Simulation summary

[r2SCAN+rVV10] Rb3TlPu3Se8 (R-3m): conventional cell volume (hexagonal axes) = 1471 Å³, number of atoms in the cell = 45
[DFT-r2SCAN] Ti6NbV7S26 (P-3): conventional cell volume = 764.4 Å³, number of formula units Z = 1
[HSEsol] BiScO3 (R3c): cell volume V (hexagonal axes) = 402.9 Å³, number of formula units Z = 6
[rev-vdW-DF2] Ga2PBr (R3m): conventional cell volume (hexagonal axes) = 319.0 Å³, number of atoms in the cell = 12
[HSE03] LaCo2As2 (I4/mmm) (remark: doubtful): volume of the unit cell (Z = 2) = 170.3 Å³
[CHGNet 0.3.0 (machine-learned potential)] Zn3S2Se (Imm2): unit-cell volume (Z = 2) = 254.9 Å³
[rev-vdW-DF2] AlB2N3 (C2/m): unit cell volume = 247.9 Å³, number of atoms in the cell = 24
[PET-OMat-S (machine-learned potential)] Mg2STe (P3m1): cell volume = 227.2 Å³, number of formula units Z = 2
[DFT-r2SCAN] Zn2AlSbN4 (Pc): unit cell volume (Z = 2) = 195.0 Å³, volume per atom = 12.19 Å³
[DFT-r2SCAN] Mo5Re2Os (Pmm2): unit cell volume (Z = 1) = 122.6 Å³, volume per atom = 15.32 Å³
[DFT-PBE] Ba2SrHfTi2O9 (Cmmm): cell volume V = 404.3 Å³, number of formula units Z = 2
[PET-OMat-S (machine-learned potential)] Ba4TeSI2 (P2/m): volume of the unit cell (8 atoms) = 333.0 Å³, volume per atom = 41.63 Å³
[r2SCAN+rVV10] Ba9Sb2Te6 (P-31m): conventional cell volume = 790.2 Å³, number of atoms in the cell = 17
[DFT-PBEsol] Pb3HgS4 (P3m1): volume of the conventional unit cell = 251.5 Å³, number of formula units Z = 1
[DFT-r2SCAN] Ir2SnPb3 (Pn-3m): volume of the unit cell = 284.9 Å³, number of formula units Z = 2
[r2SCAN+rVV10] C5H5N5O (guanine) (P21/c): unit cell volume (Z = 4) = 583.7 Å³
[HSE06+D3(BJ)] C4H7I2NS2 (Cc): cell volume = 931.5 Å³, number of atoms in the cell = 64
[r2SCAN+U] LaFeIrO6 (P312): cell volume (9 atoms) = 120.4 Å³
[r2SCANh] PbMg15Zn16S32 (I-4m2): volume of the conventional unit cell (Z = 2) = 2737 Å³
[DFT-PBEsol] MnReGa2Si2 (Imma): volume of the unit cell (Z = 4) = 309.7 Å³, volume per atom = 12.90 Å³
[DFT-PBEsol] Co3NiGeSi3 (Pm): volume of the conventional unit cell (Z = 1) = 94.62 Å³
[DFT-HSE06] CaTi2Ir3 (P4/mmm): cell volume (Z = 1) = 98.75 Å³
[DFT-r2SCAN] TaPd8 (I4/mmm): unit-cell volume (Z = 2) = 270.5 Å³
[r2SCAN+rVV10] LiCaAs (P4/nmm): unit cell volume = 122.9 Å³, number of atoms in the cell = 6
[DFT-r2SCAN] BaTaNbO6 (Cm): unit cell volume = 282.2 Å³, number of atoms in the cell = 18, volume per atom = 15.68 Å³
[DFT-r2SCAN] Gd2Mo2C3 (C2/m): unit cell volume (14 atoms) = 211.8 Å³
[r2SCAN+rVV10] LiIn2GeBr5 (Cmc21): volume of the conventional unit cell (36 atoms) = 1059 Å³
[SevenNet-l3i5+D3(BJ) (machine-learned potential)] wurtzite aluminum arsenide: unit-cell volume (Z = 2) = 91.06 Å³
[PBE+D3(BJ)] BiSb5Se3Te6 (Cm): unit cell volume (Z = 2) = 901.2 Å³, volume per atom = 30.04 Å³
[PBE+D3(BJ)] Sn2ZrS6 (P-3m1): cell volume V (9 atoms) = 200.3 Å³
[DFT-PBE] SnSe2O6 (P21/c): volume of the conventional unit cell = 316.4 Å³, number of formula units Z = 2, volume per atom = 17.58 Å³
[DFT (LDA)] TaNbPdNi (P4mm): unit cell volume = 58.97 Å³, number of formula units Z = 1